β-Zn2V2O7 [C2/m] / PET-MAD-S 1.6 (machine-learned potential) / unit cell volume (22 atoms): 265.7 Å³
Al8PAs6Sb [R3m] / GFN1-xTB (tight binding) / cell volume V (hexagonal axes, 48 atoms): 1058 Å³
CoSbTe [Pmn21] / r2SCAN / cell volume: 125.2 Å³ / number of atoms in the cell: 6
Si7C [Cm] / GFN1-xTB (tight binding) / conventional cell volume: 304.2 Å³ / number of atoms in the cell: 16
IGZO [R3m] / optB88-vdW / cell volume (hexagonal axes): 256.4 Å³ / number of atoms in the cell: 21
AlInN2 [P4/mmm] / MACE-MPA-0 (machine-learned potential) / unit cell volume: 43.82 Å³ / number of formula units Z: 1
AgNiAsCl [R3m] / PBEsol / volume of the unit cell (hexagonal axes, 12 atoms): 212.2 Å³
TaRhAl2 [P4/mmm] / r2SCAN / volume of the unit cell (Z = 1): 59.36 Å³ / volume per atom: 14.84 Å³
U2VN3 [Immm] / r2SCAN / unit-cell volume: 155.9 Å³ / number of atoms in the cell: 12 / volume per atom: 12.99 Å³
titanium trihydride [Pm-3n] / LDA / conventional cell volume (8 atoms): 43.28 Å³
LiCaAl3N4 [I41/a] / r2SCAN / volume of the conventional unit cell (Z = 16): 1593 Å³
Fe2PtPdNi2 [P4/mmm] / PET-OMat-S (machine-learned potential) / unit cell volume (Z = 1): 76.98 Å³
CdSiF6 [R-3] / LDA / volume of the conventional unit cell (hexagonal axes): 273.2 Å³ / number of formula units Z: 3 / volume per atom: 11.38 Å³
Hf7ZrSi8 [Cm] / r2SCAN / volume of the conventional unit cell: 543.3 Å³ / number of atoms in the cell: 32
Ag2In5 [C2/m] / AM05 / conventional cell volume (Z = 2): 316.2 Å³
Sb2SeTe2 [P21/m] / PET-MAD-S 1.6 (machine-learned potential) / cell volume V: 324.7 Å³ / number of formula units Z: 2
Sc3GaN4 [I4/mmm] / PET-MAD-S 1.6 (machine-learned potential) / volume of the conventional unit cell: 174.8 Å³ / number of formula units Z: 2 / volume per atom: 10.92 Å³
barite-type potassium perchlorate / BLYP / unit-cell volume (Z = 4): 410.9 Å³ / volume per atom: 17.12 Å³
Zn2TeSe [R3m] / r2SCAN / volume of the conventional unit cell (hexagonal axes, 12 atoms): 307.7 Å³
ilmenite-type LiNbO3 [R-3] / PBE / cell volume V (hexagonal axes): 343.5 Å³ / number of formula units Z: 6 / volume per atom: 11.45 Å³
LaBi2O4Cl [P4/mmm] / r2SCAN / volume of the unit cell (Z = 1): 143.0 Å³ / volume per atom: 17.88 Å³
MgCd2ZnSe4 [P-42m] / r2SCAN / cell volume (8 atoms): 212.6 Å³
Ru2C [Pnnm] / r2SCAN+SOC / cell volume: 67.97 Å³ / number of formula units Z: 2 / volume per atom: 11.33 Å³
CuAu-ordered Ga2AsP [P-4m2] / PBE / volume of the conventional unit cell: 90.38 Å³ / number of formula units Z: 1